Computed values

With r2SCAN+SOC, we obtain for Hf3Ni4Sb4 in I-42m (remark: The undoped crystal's own electrons and holes change the coefficient by 10 μV/K or more up to 10¹⁸ per cm³ at 600 K and up to 10¹⁹ at 900 K, and the second set's often at heavier doping and lower temperature too. Those values, of which some even have their sign reversed, hang on the gap, and on giving electrons and holes the same relaxation time. HSE06 gives these bands a gap of 0.84 eV) a ratio of a-axis electrical conductivity to relaxation time at 600 K without doping of 0.0089 ×10¹⁸ per Ω m s, a ratio of a-axis electrical conductivity to relaxation time at 900 K without doping of 0.20 ×10¹⁸ per Ω m s, a σ_c/τ (undoped, 600 K) of 0.012 ×10¹⁸ per Ω m s and a σ_c/τ (undoped, 900 K) of 0.25 ×10¹⁸ per Ω m s.
With HSE06+SOC, we obtain for InPt₂Zr₂Sb in I4̄2d an intrinsic σ/τ at 600 K of 0.00012 ×10¹⁸ per Ω m s and an intrinsic σ/τ at 900 K of 0.0093 ×10¹⁸ per Ω m s.